NaBe2GaCl6 (space group #15)
functional: r²SCAN shifted to the HSE06 gap
refractive index n at 27° from [100] (λ = 589 nm): 1.78
refractive index along the b axis at 589 nm: 1.80
589 nm refractive index for polarization 43° off the c-axis: 1.82

LiGd3SiS7 (space group #173)
functional: r²SCAN shifted to the HSE06 gap
ordinary index n_o at 589 nm (E ⊥ c): 2.67
refractive index n in the crystallographic c direction at λ = 589 nm: 2.66

CsNiAsO4 (space group #148)
functional: r²SCAN+U shifted to the HSE06 gap
ordinary index n_o at 589 nm (E ⊥ c): 1.78
refractive index n in the crystallographic c direction at λ = 589 nm: 1.75

Rb2KSbSe4 (space group #121)
functional: r²SCAN+rVV10 shifted to the HSE06 gap
ordinary index n_o at 589 nm (E ⊥ c): 2.32
refractive index n in the crystallographic c direction at λ = 589 nm: 2.33

Tl4TeCl2 (space group #122)
functional: r²SCAN shifted to the HSE06 gap+SOC
ordinary index n_o at 589 nm (E ⊥ c): 3.87
refractive index n in the crystallographic c direction at λ = 589 nm: 3.45

Tl5Nb2S4Br9 (space group Immm)
functional: r²SCAN+rVV10 shifted to the HSE06 gap
refractive index along the a axis at 589 nm: 2.40
refractive index along the b axis at 589 nm: 2.45
refractive index n in the crystallographic c direction at λ = 589 nm: 2.57

BaSr3Mn4O12 (space group #187)
functional: r²SCAN+U shifted to the HSE06 gap
ordinary index n_o at 589 nm (E ⊥ c): 2.36
refractive index n in the crystallographic c direction at λ = 589 nm: 2.52

RbGd2AgS4 (space group Cmcm)
functional: r²SCAN+rVV10 shifted to the HSE06 gap
refractive index along the a axis at 589 nm: 2.56
refractive index along the b axis at 589 nm: 2.47
refractive index n in the crystallographic c direction at λ = 589 nm: 2.58